{"formula": "ordered Mg₂.₅Zn₀.₅Ga₂", "sg": "P4/mmm", "xc": "r2SCAN", "states at the Fermi level per eV per atom of its element (Zn 3d)": 0.005, "states at the Fermi level per eV per atom of its element (Ga 4s)": 0.098, "states at the Fermi level per eV per atom of its element (Ga 4p)": 0.42}
{"formula": "AlIrCa₂", "sg": "R3m", "xc": "r2SCAN+rVV10", "states at the Fermi level per eV per atom of its element (Ca 3d)": 0.36, "states at the Fermi level per eV per atom of its element (Ir 5d)": 0.37, "states at the Fermi level per eV per atom of its element (Al 3p)": 0.52}
{"formula": "GaAu₂RhBa₈", "sg": "Cmmm", "xc": "r2SCAN", "states at the Fermi level per eV per atom of its element (Ba 5d)": 0.73, "states at the Fermi level per eV per atom of its element (Rh 4d)": 0.10, "states at the Fermi level per eV per atom of its element (Au 5d)": 0.017, "states at the Fermi level per eV per atom of its element (Ga 4s)": 0.071, "states at the Fermi level per eV per atom of its element (Ga 4p)": 1.31}
{"formula": "Y2PtCuGa4", "sg": "Amm2", "xc": "r2SCAN", "states at the Fermi level per eV per atom of its element (Y 4d)": 0.50, "states at the Fermi level per eV per atom of its element (Pt 5d)": 0.13, "states at the Fermi level per eV per atom of its element (Cu 3d)": 0.084, "states at the Fermi level per eV per atom of its element (Ga 4s)": 0.023, "states at the Fermi level per eV per atom of its element (Ga 4p)": 0.17}
{"formula": "GaNi₂", "sg": "C2/m", "xc": "r2SCAN", "states at the Fermi level per eV per atom of its element (Ni 3d)": 0.52, "states at the Fermi level per eV per atom of its element (Ga 4s)": 0.035, "states at the Fermi level per eV per atom of its element (Ga 4p)": 0.19}
{"formula": "Zn₅Ba", "sg": "P6/mmm", "xc": "r2SCAN", "states at the Fermi level per eV per atom of its element (Ba 5d)": 0.86, "states at the Fermi level per eV per atom of its element (Zn 3d)": 0.007}
{"formula": "AgRh₂Sc₄", "sg": "R-3m", "xc": "r2SCAN", "states at the Fermi level per eV per atom of its element (Sc 3d)": 0.64, "states at the Fermi level per eV per atom of its element (Rh 4d)": 0.13, "states at the Fermi level per eV per atom of its element (Ag 4d)": 0.056}
{"formula": "CuAg3Zn12", "sg": "P4/mmm", "xc": "r2SCAN", "states at the Fermi level per eV per atom of its element (Cu 3d)": 0.075, "states at the Fermi level per eV per atom of its element (Ag 4d)": 0.050, "states at the Fermi level per eV per atom of its element (Zn 3d)": 0.006}
{"formula": "SnSc₄C₂Sb", "sg": "P-6m2", "xc": "r2SCAN", "states at the Fermi level per eV per atom of its element (Sc 3d)": 0.60, "states at the Fermi level per eV per atom of its element (Sn 5s)": 0.029, "states at the Fermi level per eV per atom of its element (Sn 5p)": 0.31, "states at the Fermi level per eV per atom of its element (C 2p)": 0.017, "states at the Fermi level per eV per atom of its element (Sb 5s)": 0.012, "states at the Fermi level per eV per atom of its element (Sb 5p)": 0.27}
{"formula": "LaPt2Al3", "sg": "P6/mmm", "xc": "r2SCAN", "states at the Fermi level per eV per atom of its element (La 5d)": 0.70, "states at the Fermi level per eV per atom of its element (La 4f)": 0.089, "states at the Fermi level per eV per atom of its element (Pt 5d)": 0.29, "states at the Fermi level per eV per atom of its element (Al 3p)": 0.43}
{"formula": "CuPt₁₅Ni₄", "sg": "P4/mmm", "xc": "r2SCAN", "states at the Fermi level per eV per atom of its element (Ni 3d)": 1.86, "states at the Fermi level per eV per atom of its element (Pt 5d)": 0.98, "states at the Fermi level per eV per atom of its element (Cu 3d)": 0.28}
{"formula": "AgMgScY", "sg": "P4mm", "xc": "r2SCAN", "states at the Fermi level per eV per atom of its element (Y 4d)": 1.23, "states at the Fermi level per eV per atom of its element (Sc 3d)": 1.31, "states at the Fermi level per eV per atom of its element (Ag 4d)": 0.072}
{"formula": "Rh₂YSi₂", "sg": "I4/mmm", "xc": "r2SCAN", "states at the Fermi level per eV per atom of its element (Y 4d)": 0.69, "states at the Fermi level per eV per atom of its element (Rh 4d)": 0.41, "states at the Fermi level per eV per atom of its element (Si 3p)": 0.25}
{"formula": "CdSrGe", "sg": "Pnma", "xc": "r2SCAN", "states at the Fermi level per eV per atom of its element (Sr 4d)": 0.096, "states at the Fermi level per eV per atom of its element (Cd 4d)": 0.003, "states at the Fermi level per eV per atom of its element (Ge 4s)": 0.009, "states at the Fermi level per eV per atom of its element (Ge 4p)": 0.098}
{"formula": "PtCo₂Sc₃", "sg": "P4/mmm", "xc": "r2SCAN", "states at the Fermi level per eV per atom of its element (Sc 3d)": 0.32, "states at the Fermi level per eV per atom of its element (Co 3d)": 0.12, "states at the Fermi level per eV per atom of its element (Pt 5d)": 0.13}
{"formula": "RuNi₈S₈", "sg": "Fm-3m", "xc": "r2SCAN", "states at the Fermi level per eV per atom of its element (Ni 3d)": 0.93, "states at the Fermi level per eV per atom of its element (Ru 4d)": 0.44, "states at the Fermi level per eV per atom of its element (S 3p)": 0.55}